| formula | symmetry | functional | result |
|---|---|---|---|
| tetragonal Hf<sub>2</sub>InMn | P4/mmm, no. 123 | vdW-DF2 | unit cell volume (4 atoms) 80.78 Å³; volume per atom 20.19 Å³ |
| rhombohedral As<sub>2</sub>Ba<sub>3</sub>H<sub>3</sub>SbZn<sub>3</sub> | R3, no. 146 | r2SCAN+SOC | unit cell volume (hexagonal axes) 778.0 Å³; number of atoms in the cell 36; volume per atom 21.61 Å³ |
| triclinic GeSiTe<sub>3</sub> | P-1, no. 2 | r2SCAN+D4 | unit cell volume 352.3 Å³; number of atoms in the cell 10; volume per atom 35.23 Å³ |
| rhombohedral CCuN<sub>2</sub> | R-3m, no. 166 | WC | unit cell volume (hexagonal axes) 119.2 Å³; number of formula units Z 3 |
| LiCuGa2Se2S2 | C2 | HSE | unit cell volume 335.3 Å³; number of atoms in the cell 16 |
| orthorhombic InN<sub>4</sub>Sc<sub>2</sub>Y | Pmm2, no. 25 | GGA-PBEsol | unit cell volume 98.43 Å³; number of atoms in the cell 8; volume per atom 12.30 Å³ |
| tetragonal AsCu<sub>2</sub>PSi | P4mm, no. 99 | GGA-PBE | unit cell volume (5 atoms) 82.93 Å³ |
| CdCr<sub>2</sub>S<sub>4</sub> thiospinel | - | PBE0 | unit cell volume 1086 Å³; number of formula units Z 8 |
| tetragonal CoHfRh<sub>2</sub> | P4/mmm, no. 123 | r²SCAN | unit cell volume 58.84 Å³; number of atoms in the cell 4 |
| hexagonal AgC<sub>2</sub>Li | P-6m2, no. 187 | GGA-PBEsol | unit cell volume (4 atoms) 64.65 Å³ |
| C11H20Cl3NO3 | P21 | r2SCAN+rVV10 | unit cell volume (Z = 2) 722.0 Å³ |
| tetragonal O<sub>6</sub>PbSr<sub>2</sub>Zr | P4/mmm, no. 123 | GGA-PBEsol | unit cell volume (10 atoms) 145.8 Å³ |